Calculated properties

PET-OMAD-S (machine-learned potential) predicts that L12 PtCu$_{3}$ (remark: without LO-TO splitting) has a top optical phonon of 234 cm⁻¹.
r2SCAN meta-GGA predicts that La8Ru2Rh3 (space group C2/m) has a mean Bader charge (La) of 1.04 e, a mean Bader charge (Ru) of -1.75 e and a mean Bader charge (Rh) of -1.62 e.
r2SCAN meta-GGA predicts that orthorhombic V$_{2}$RuSi (space group No. 40) has a field gradient Vzz (Ru) of 6.82 ×10²¹ V/m², a field gradient's asymmetry (Ru) of 0.20, a quadrupole coupling size (Ru) of 75.9 MHz, a highest NQR line (Ru) of 22.6 MHz, a field gradient Vzz (Si) of 0.91 ×10²¹ V/m² and a field gradient's asymmetry (Si) of 0.35.
r2SCAN meta-GGA gives AgZnAlF6 (space group P-31c) a field gradient Vzz (Ag) of -1.73 ×10²¹ V/m², a field gradient's asymmetry (Ag) of 0.00, a field gradient Vzz (Zn) of 2.57 ×10²¹ V/m², a field gradient's asymmetry (Zn) of 0.00, a quadrupole coupling size (Zn) of 7.58 MHz and a highest NQR line (Zn) of 2.27 MHz.
r2SCAN+rVV10 shifted to the HSE06 gap gives Rb2BeTe2 (space group Ibam) an onset of direct absorption at 1 per μm of 3.52 eV, a theoretical onset above band gap of 0.25 eV, an onset of direct absorption at 10 per μm of 3.85 eV, a direct absorption at 589 nm of 0.00 per μm and an efficiency of an ideal solar cell 0.5 μm thick by direct absorption of 1.2 %.
r2SCAN meta-GGA predicts that tetragonal Mn$_{2}$TaAl (space group No. 123) has a net moment of 1.18 μB per atom.
r2SCAN meta-GGA predicts that Th4Ge3N2 (space group C2/m) has an interband ε2 (3 eV) of 14 and an interband ε2 (5 eV) of 7.6.
DD-RSH-CAM predicts that tetragonal Rb$_{2}$MgBr$_{2}$Cl$_{2}$ (space group No. 139) (fixed Cs$_{2}$MgBr$_{2}$Cl$_{2}$ cell) has a theoretical band gap of 7.37 eV.
strained cells' levels (r2SCAN, without spin-orbit coupling) predicts that hexagonal Zr$_{2}$N$_{2}$Se (space group No. 194) has a holes' deformation potential of 0.8 eV.
r2SCAN meta-GGA predicts that rhombohedral Ca$_{2}$BiZrO$_{6}$ (space group No. 146) has a bulk modulus of 130 GPa.
r2SCAN+rVV10 predicts that trigonal Ag$_{2}$F(01$\bar{1}$1) on top of B1 NaH(100) (remark: this method failed a lab check: work of separation) has a work of separation of 0.76 J/m².
r2SCAN meta-GGA gives hexagonal BaCu$_{3}$ (space group No. 194) a permittivity at 633 nm (ε1) of -6.8 and a permittivity at 633 nm (ε2) of 8.2.
r2SCAN+rVV10 shifted to the HSE06 gap gives orthorhombic ordered AgGe$_{0.5}$Si$_{0.5}$Se$_{2}$ (space group No. 31) a refractive index at 589 nm (along a) of 4.59, a refractive index at 589 nm (along b) of 2.91 and a refractive index at 589 nm (along c) of 3.11.
r2SCAN meta-GGA predicts that tetragonal NiPt$_{6}$Au (space group No. 123) has a resistivity times mean free path along worst axis of 11.1 ×10⁻¹⁶ Ω m².
r2SCAN+rVV10 predicts that orthorhombic Ag$_{2}$SnTeSe$_{2}$ (space group No. 36) has a band centre from the valence band top (filled shells, Te 5s) of -11.61 eV, an electrons per atom (filled shells, Te 5p) of 4.4, a band centre from the valence band top (filled shells, Te 5p) of -3.00 eV, an electrons per atom (filled shells, Se 4p) of 4.7 and a band centre from the valence band top (filled shells, Se 4p) of -2.89 eV.
r2SCAN meta-GGA gives MgNiPdAl (space group F-43m) a states at the Fermi level per eV per atom of its element (Ni 3d) of 0.68, a states at the Fermi level per eV per atom of its element (Pd 4d) of 0.24 and a states at the Fermi level per eV per atom of its element (Al 3p) of 0.50.
PBEsol+DMFT gives L12 PtNi$_{3}$ (space group No. 221) a largest lasting moment of a d shell in the paramagnet of 0.323 μB and a largest instantaneous moment of a d shell of 1.056 μB.
HSE06 hybrid DFT predicts that BaFe4InO7 (space group P21) has a theoretical band gap of 1.56 eV.
r2SCAN meta-GGA predicts that orthorhombic Sc$_{3}$Mn$_{2}$RhGe$_{3}$ (space group No. 38) has a net moment of 0.00 μB per atom.
r2SCAN meta-GGA gives LaFe4Si4 (space group I4/m) a density of 5.84 g/cm³.
r2SCAN meta-GGA gives tetragonal Li$_{2}$B$_{4}$O$_{7}$ (lithium tetraborate) (space group No. 110) (at 600 kelvin) a cubic forces at classical thermal displacements percent of harmonic of 16, a four phonon percent of heat carrying phonons scattering of 16 and a tunnelling percent of conductivity of 54.
r2SCAN meta-GGA gives Ca5Pt2Ge (space group I4/mcm) a colour CIELAB (L*) of 75, a colour CIELAB (a*) of 4, a colour CIELAB (b*) of 1 and a colour CIELAB (C*) of 5.
HSE06 hybrid DFT gives tetragonal AgGa$_{5}$Te$_{8}$ (space group No. 111) a theoretical band gap of 1.02 eV.
r2SCAN with spin–orbit coupling gives electrons in Cd(CH4N2S)2(SCN)2 (space group P-1) a Seebeck coefficient at 300 K (doping 1e+18 per cm³) of -647 μV/K, a Seebeck coefficient at 300 K (doping 1e+19 per cm³) of -450 μV/K, a Seebeck coefficient at 300 K (doping 1e+20 per cm³) of -262 μV/K and a Seebeck coefficient at 300 K (doping 1e+21 per cm³) of -108 μV/K.
When unstrained BeO (P63mc) is measured, the band gap is 10.5 eV (300 K, average over anisotropy). HSE06 hybrid DFT gives wurtzite beryllium oxide (-2% equibiaxial strain in (10$\bar{1}$0)) a theoretical smallest direct gap of 9.883 eV.
r2SCAN+rVV10 gives antimony-121 Mössbauer spectra of triclinic SbPS$_{4}$ (antimony thiophosphate) (space group No. 2) a mean isomer shift against InSb of -6.42 mm/s.
r2SCAN with hybrid band edges predicts that a film of Al$_{0.8}$P$_{0.2}$O$_{1.7}$ on GaN (remark: a learned potential made the glass) has a hole barrier of 1.547 eV.
PET-OMAD-S (machine-learned potential) predicts that orthorhombic TiNiSi (space group Pnma) has a bulk modulus of 172 GPa.
r2SCANh gives monoclinic Ti$_{3}$SnO$_{8}$ (space group No. 3) a theoretical least direct gap of 3.92 eV, a theoretical band gap with spin-orbit coupling of 3.77 eV, a density of 5.12 g/cm³ and an energy above competing phases of 24 meV/atom.
r2SCAN meta-GGA gives orthorhombic Ba$_{2}$PdPtIn$_{4}$ (space group No. 38) a plasma energy of 3.7 eV, a root mean square Fermi speed of 0.60 ×10⁶ m/s, a states of both spins at Fermi level of 0.40 per eV per atom, an electron phonon coupling lambda of 0.36, a transport electron phonon coupling of 0.36 and a phonon energy below which half of the transport coupling lies of 8.9 meV.
r2SCAN meta-GGA predicts that tetragonal Ta$_{2}$VPtN (space group No. 123) has a states at Fermi level with spin-orbit coupling of 0.54 per eV per atom and a cohesive energy with spin-orbit coupling of 6.78 eV/atom.
Experimentally, BN (cubic, F-43m) has a band gap of 6.17 eV (single crystal, indirect, estimated from luminescence, cathodoluminescence). HSE06 hybrid DFT predicts that cubic BN (boron nitride) (space group No. 216) (nonmagnetic calculation) has a theoretical band gap of 5.81 eV.